Computed values

At the MACE-MPA-0 (machine-learned potential) level, SmLaRh2Pt2 in Imm2 shows a unit cell volume of 232.7 Å³, a number of atoms in the cell of 12 and a volume per atom of 19.39 Å³.
At the HSE06+D3 level, RbAuCO3 in Fmmm shows a unit cell volume (48 atoms) of 781.4 Å³ and a volume per atom of 16.28 Å³.
According to LDA+U, Cu$_{2}$LaGe$_{2}$ in I4/mmm, No. 139 has a unit cell volume of 172.3 Å³ and a number of atoms in the cell of 10.
At the r²SCAN+rVV10 level, Ru$_{2}$Br$_{3}$Cl$_{3}$ in Pm, No. 6 shows a unit cell volume of 194.0 Å³ and a number of formula units Z of 1.
At the r²SCAN+rVV10 level, Ge$_{3}$Te$_{2}$S$_{6}$ in Cccm, No. 66 shows a unit cell volume of 1252 Å³, a number of formula units Z of 4 and a volume per atom of 28.46 Å³.
According to PET-OMat-S (machine-learned potential), InCu$_{6}$Au in P-6m2, No. 187 has a unit cell volume of 110.5 Å³ and a number of atoms in the cell of 8.
According to r²SCAN+rVV10, UO2(O2)·2H2O in Pnma has a unit cell volume of 475.6 Å³ and a number of formula units Z of 4.
At the DFT-HSE06 level, AlRhMnNb in F-43m, No. 216 shows a unit cell volume of 221.2 Å³, a number of formula units Z of 4 and a volume per atom of 13.83 Å³.
According to DFT-r2SCAN, LaAl3 in Pm-3m has a unit cell volume of 87.60 Å³ and a number of atoms in the cell of 4.
According to DFT-r2SCAN, IrNiMoSi$_{2}$ in I4/mmm, No. 139 has a unit cell volume of 264.0 Å³, a number of atoms in the cell of 20 and a volume per atom of 13.20 Å³.
According to PET-OMAD-S (machine-learned potential), In$_{2}$Sc$_{3}$N$_{5}$ in I4/mmm, No. 139 has a unit cell volume of 234.6 Å³ and a number of formula units Z of 2.
At the PET-OMAD-S+D3(BJ) (machine-learned potential) level, platinum(IV) selenide in Fd-3m, No. 227 shows a unit cell volume (48 atoms) of 1031 Å³ and a volume per atom of 21.48 Å³.
According to MACE-MPA-0 (machine-learned potential), NiAgIn in P63/mmc has a unit cell volume of 102.7 Å³ and a number of atoms in the cell of 6.
At the PBEsol+D3(BJ) level, MgTl2As2 in R-3m shows a unit cell volume (hexagonal axes, Z = 3) of 371.8 Å³.
According to DFT-PBEsol, AuEu in Cmcm, No. 63 has a unit cell volume of 205.1 Å³ and a number of atoms in the cell of 8.
At the vdW-DF-C09 level, Li$_{3}$KS$_{2}$ in R-3m, No. 166 shows a unit cell volume (hexagonal axes) of 333.9 Å³ and a number of formula units Z of 3.
According to r²SCAN+rVV10, Cd$_{7}$B$_{2}$F$_{8}$S$_{6}$ in P-4, No. 81 has a unit cell volume (23 atoms) of 441.1 Å³.
At the DFT-PBEsol level, Mn$_{3}$MoGe$_{2}$C$_{2}$ in P3m1, No. 156 shows a unit cell volume of 90.04 Å³, a number of formula units Z of 1 and a volume per atom of 11.25 Å³.
At the DFT-PBEsol level, Ta$_{5}$W$_{3}$ in Cmm2, No. 35 shows a unit cell volume (Z = 2) of 269.2 Å³ and a volume per atom of 16.82 Å³.
At the BEEF-vdW level, ZnPdLu$_{2}$O$_{6}$ in R-3, No. 148 shows a unit cell volume (hexagonal axes, 30 atoms) of 372.1 Å³.
At the DFT-PBEsol level, VTiO$_{4}$ in Cmmm, No. 65 shows a unit cell volume of 120.4 Å³ and a number of atoms in the cell of 12.
At the PBE+D3(BJ) level, diindium trisulfide in R-3m, No. 166 shows a unit cell volume (hexagonal axes, 15 atoms) of 331.4 Å³.
At the DFT-r2SCAN level, Au$_{13}$Ag$_{3}$ in Amm2, No. 38 shows a unit cell volume of 558.7 Å³ and a number of atoms in the cell of 32.
According to MACE-MPA-0 (machine-learned potential), ilmenite-type zinc tin trioxide in R-3, No. 148 has a unit cell volume (hexagonal axes) of 356.7 Å³, a number of atoms in the cell of 30 and a volume per atom of 11.89 Å³.